Computed values

MnP-type FeAs (Pnma) was studied in DFT (PBE), where its volume of the conventional unit cell equals 111.4 Å³, its number of formula units Z equals 4 and its volume per atom equals 13.92 Å³. Within DFT (PBE), B1 F2 Li1 O1 (Pna2_1) is found to have a cell volume (Z = 4) of 210.4 Å³. Within rVV10, As1 Sb1 Se3 (C2/m) is found to have a volume of the conventional unit cell of 541.1 Å³ and a number of atoms in the cell of 20. Within DFT (PBE), ordered Ge0.5Si0.5O2 (P2_1) is found to have a conventional cell volume of 184.3 Å³, a number of atoms in the cell of 12 and a volume per atom of 15.36 Å³. C2 La1 N9 Zr4 (R3m) was studied in DFT (r2SCAN), where its unit cell volume (hexagonal axes, 48 atoms) equals 639.8 Å³. Within DFT (r2SCAN), Al3 Pd1 Si2 Y3 (P-62m) is found to have a volume of the unit cell (Z = 1) of 174.5 Å³. Within MACE-MPA-0 (machine-learned potential), Cd1 Mg1 Se2 (P3m1) is found to have a unit-cell volume of 115.0 Å³, a number of formula units Z of 1 and a volume per atom of 28.74 Å³. K2 N1 O6 P1 (Pm) was studied in SevenNet-0 (machine-learned potential), where its unit cell volume (Z = 1) equals 182.8 Å³. Within r²SCAN+U+rVV10, F2 O1 V1 (Cc) is found to have a unit cell volume of 190.2 Å³, a number of formula units Z of 4 and a volume per atom of 11.89 Å³. Within DFT (PBEsol), Hf1 O1 Ti2 (Cmmm) is found to have a unit-cell volume (Z = 2) of 113.3 Å³ and a volume per atom of 14.16 Å³. Within hybrid DFT (HSE06), Mg3CdSeTe3 (Amm2) is found to have a volume of the unit cell of 515.9 Å³, a number of atoms in the cell of 16 and a volume per atom of 32.24 Å³. Within DFT (r2SCAN), Cd4Se2STe (Pmm2) is found to have a unit cell volume of 235.4 Å³ and a number of formula units Z of 1. Within DFT (r2SCAN), Pt5 Sc1 Zn4 (P4/mmm) is found to have a unit cell volume of 147.2 Å³, a number of formula units Z of 1 and a volume per atom of 14.72 Å³. Co2V2Se3S3 (Pm) was studied in DFT (PBEsol), where its cell volume (10 atoms) equals 154.9 Å³ and its volume per atom equals 15.49 Å³. Hf1 Os2 W7 (P4/mmm) was studied in DFT (r2SCAN), where its cell volume V (10 atoms) equals 159.8 Å³ and its volume per atom equals 15.98 Å³. Within hybrid DFT (HSE06), ordered InGaS2.5Se0.5 (C2) is found to have a cell volume of 413.0 Å³, a number of atoms in the cell of 20 and a volume per atom of 20.65 Å³. Be (P6_3/mmc) was studied in DFT (r2SCAN), where its volume of the conventional unit cell equals 15.82 Å³, its number of atoms in the cell equals 2 and its volume per atom equals 7.912 Å³. Within vdW-DF3-opt2, PbCuAsS3 (Pmn21) is found to have a volume of the unit cell of 537.8 Å³ and a number of atoms in the cell of 24. Within DFT (PBEsol), La2Pt3AuSn2Si2 (C2) is found to have a unit cell volume (Z = 2) of 418.5 Å³. LaTlSeTe (P-6m2) was studied in DFT (PBEsol), where its unit cell volume (Z = 2) equals 266.3 Å³. Ru3 Zn1 (Pmmm) was studied in DFT (r2SCAN), where its volume of the unit cell (4 atoms) equals 53.92 Å³ and its volume per atom equals 13.48 Å³. feldspar-type SrGa2Si2O8 was studied in DFT (r2SCAN), where its cell volume (104 atoms) equals 1462 Å³. Within BEEF-vdW, Pb3SnS4 (C2/m) is found to have a unit-cell volume (16 atoms) of 436.6 Å³. Cu4 Ni1 Rh2 (I4/mmm) was studied in SevenNet-0 (machine-learned potential) (remark: doubtful: it relaxed to a cell whose proportions differ from the given one's by over 8%), where its unit cell volume equals 197.0 Å³ and its number of atoms in the cell equals 14.